First-principles data

zinc-blende Si0.5Ge0.5, vacancy–B defect pair (VGe–BSi), compositionally ordered alloy / HSE06 (remark: B_Si–v_Ge(0) can rearrange into a lower defect; shallow levels aren't counted) / highest stable charge: 0 e
cubic Y2O3 [Ia-3, No. 206], vacancy–Zr defect pair (VY–ZrY) / HSE06 (remark: the host may rearrange around Zr_Y–v_Y(+2); shallow levels aren't counted) / highest stable charge: 2 e
β-Ga2O3 [C2/m, No. 12], Zn–Al defect pair (ZnGa–AlGa) / HSE06 (remark: shallow levels aren't counted) / highest stable charge: 1 e / lowest stable charge: -1 e
c-Si, F–C defect pair (F_i–C_Si) / HSE06 (remark: shallow levels aren't counted) / highest stable charge: 1 e / lowest stable charge: -1 e
CuAu-I ordered In0.5Ga0.5As [P-4m2, No. 115], vacancy–Be defect pair (VIn–BeGa), compositionally ordered alloy / HSE06 (remark: Be_Ga–v_In(0) can rearrange into a lower defect; the host may rearrange around Be_Ga–v_In(0); Be_Ga–v_In can rearrange into a lower defect; shallow levels aren't counted) / highest stable charge: 0 e
MgO [Fm-3m], F on O's site next to a vacancy of Mg / HSE06 (remark: shallow levels aren't counted) / highest stable charge: 2 e / lowest stable charge: -1 e
monoclinic HfO2 [P21/c, No. 14], S–N defect pair (SO–NO) / HSE06 (remark: N_O–S_O(+7) has rearranged away from the named sites; N_O–S_O(+7) may not be converged; a level of N_O–S_O may be missing; shallow levels aren't counted) / highest stable charge: 7 e
zinc-blende InP, O–N defect pair (OP–NP) / HSE06 (remark: shallow levels aren't counted) / highest stable charge: 1 e / lowest stable charge: -1 e